Calculated properties

rock-salt LiCl in Fm-3m
functional: rVV10
volume of the unit cell: 133.4 Å³
number of atoms in the cell: 8

MgCuPdAu in Pmmm
functional: PET-OMAD-S (machine-learned potential)
volume of the unit cell: 58.68 Å³
number of formula units Z: 1
volume per atom: 14.67 Å³

weberite-type TaLa$_3$O$_7$
functional: r²SCAN+rVV10
volume of the unit cell (44 atoms): 652.5 Å³

CdI2-type SiS2 in P-3m1
functional: r²SCAN+rVV10
volume of the unit cell: 54.93 Å³
number of formula units Z: 1

HgBeSiSe$_4$ in I$\bar{4}$, tetragonal
functional: DFT (PBEsol)
volume of the unit cell: 321.3 Å³
number of formula units Z: 2

Cu$_2$HfCa in P4/mmm, tetragonal
functional: PET-OMat-S (machine-learned potential)
volume of the unit cell (Z = 1): 77.72 Å³
volume per atom: 19.43 Å³

Lu$_2$YK$_3$Te$_6$ in C2/m, monoclinic
functional: DFT (PBEsol)
volume of the unit cell (24 atoms): 804.6 Å³

potassium ditungstate (K$_2$W$_2$O$_7$) in P2$_1$/c, monoclinic
functional: r2SCAN meta-GGA
volume of the unit cell: 320.5 Å³
number of atoms in the cell: 22

K3WS4 in I-43m
functional: DFT (PBEsol)
volume of the unit cell (Z = 2): 441.3 Å³
volume per atom: 27.58 Å³

Hg$_3$AsSe$_4$I in P6$_3$mc, hexagonal
functional: r²SCAN+rVV10
volume of the unit cell: 519.5 Å³
number of atoms in the cell: 18
volume per atom: 28.86 Å³

Hg$_5$Se$_2$Te$_3$ in Cm, monoclinic
functional: DFT (PBE)
volume of the unit cell: 686.9 Å³
number of formula units Z: 2

Ba$_4$GeP in P4/mmm, tetragonal
functional: PET-MAD-S 1.6 (machine-learned potential)
volume of the unit cell: 239.6 Å³
number of formula units Z: 1

VKS$_2$ in R3m, rhombohedral
functional: SevenNet-0 (machine-learned potential)
volume of the unit cell (hexagonal axes, 12 atoms): 250.1 Å³

TiZr$_2$N$_2$ in C2/m, monoclinic
functional: r2SCAN meta-GGA
volume of the unit cell (20 atoms): 270.0 Å³

ZnIO$_3$Cl in R3, rhombohedral
functional: r²SCAN+rVV10
volume of the unit cell (hexagonal axes, Z = 3): 393.7 Å³
volume per atom: 21.87 Å³

Mn$_2$MgLa$_2$P$_2$N$_2$ in I4/mmm, tetragonal
functional: r2SCAN meta-GGA
volume of the unit cell (Z = 2): 310.5 Å³